Compound, Symmetry, Theory, Result
Sm₃FeGaS₇, "P6₃, hexagonal", r²SCAN, net moment without 4f moments 0.00 μB per formula unit
wolframite-type indium orthoniobate, -, HSE06, formation energy -2.33 eV/atom